r2SCAN meta-GGA predicts that In₃LaPd₂ (P6/mmm) has a La-5d N(E_F) per eV per La atom of 0.74, a La-4f N(E_F) per eV per La atom of 0.089, a Pd-4d N(E_F) per eV per Pd atom of 0.20, an In-5s N(E_F) per eV per In atom of 0.031 and an In-5p N(E_F) per eV per In atom of 0.40. r2SCAN meta-GGA gives Mn₃Sc₂Si₅ (Ibam) a Sc-3d N(E_F) per eV per Sc atom of 0.24, a Mn-3d N(E_F) per eV per Mn atom of 0.42 and a Si-3p N(E_F) per eV per Si atom of 0.073. r²SCAN+rVV10 gives Bi₂RhSr (Immm) a Sr-4d N(E_F) per eV per Sr atom of 0.25, a Rh-4d N(E_F) per eV per Rh atom of 0.63, a Bi-6s N(E_F) per eV per Bi atom of 0.047 and a Bi-6p N(E_F) per eV per Bi atom of 0.41. r2SCAN meta-GGA gives Sr4Ru6O18F (I23) a Sr-4d N(E_F) per eV per Sr atom of 0.038, a Ru-4d N(E_F) per eV per Ru atom of 0.71, an O-2p N(E_F) per eV per O atom of 0.17 and a F-2p N(E_F) per eV per F atom of 0.001. r²SCAN+rVV10 predicts that STeTi (P2₁/m) has a Ti-3d N(E_F) per eV per Ti atom of 0.53, a Te-5s N(E_F) per eV per Te atom of 0.005, a Te-5p N(E_F) per eV per Te atom of 0.077 and a S-3p N(E_F) per eV per S atom of 0.046. r²SCAN+U gives Ag2CuBrCl3 (R-3m) an Ag-4d N(E_F) per eV per Ag atom of 0.62, a Cu-3d N(E_F) per eV per Cu atom of 0.91, a Br-4p N(E_F) per eV per Br atom of 0.89 and a Cl-3p N(E_F) per eV per Cl atom of 0.54. r2SCAN meta-GGA gives InZn₃Zr₁₂ (P4/mmm) a Zr-4d N(E_F) per eV per Zr atom of 0.94, a Zn-3d N(E_F) per eV per Zn atom of 0.016, an In-5s N(E_F) per eV per In atom of 0.008 and an In-5p N(E_F) per eV per In atom of 0.14. r2SCAN meta-GGA predicts that Y2AgAl (P4/mmm) has an Y-4d N(E_F) per eV per Y atom of 1.05, an Ag-4d N(E_F) per eV per Ag atom of 0.11 and an Al-3p N(E_F) per eV per Al atom of 0.47. r2SCAN meta-GGA gives AgYZn₂ (Fm3̄m) an Y-4d N(E_F) per eV per Y atom of 0.84, an Ag-4d N(E_F) per eV per Ag atom of 0.079 and a Zn-3d N(E_F) per eV per Zn atom of 0.007. r2SCAN meta-GGA gives GdPt₂Sn (P6₃/mmc) a Gd-5d N(E_F) per eV per Gd atom of 0.50, a Gd-4f N(E_F) per eV per Gd atom of 0.029, a Pt-5d N(E_F) per eV per Pt atom of 0.19, a Sn-5s N(E_F) per eV per Sn atom of 0.035 and a Sn-5p N(E_F) per eV per Sn atom of 0.54. r2SCAN meta-GGA predicts that InNiPd₆ (P4/mmm) has a Ni-3d N(E_F) per eV per Ni atom of 1.66, a Pd-4d N(E_F) per eV per Pd atom of 0.89, an In-5s N(E_F) per eV per In atom of 0.12 and an In-5p N(E_F) per eV per In atom of 0.19. r2SCAN meta-GGA predicts that MgRh₄SnZn₂ (P4/mmm) has a Rh-4d N(E_F) per eV per Rh atom of 0.44, a Zn-3d N(E_F) per eV per Zn atom of 0.011, a Sn-5s N(E_F) per eV per Sn atom of 0.028 and a Sn-5p N(E_F) per eV per Sn atom of 0.17.